First-principles data

Formula & Symmetry & Theory & per-atom electron population of the occupied Co(3d) states & Occupied Co 3d band center relative to the Fermi level [eV] \\
\hline
La2MnCo2 & Immm, no. 71 & DFT (r2SCAN) & 7.9 & -1.53 \\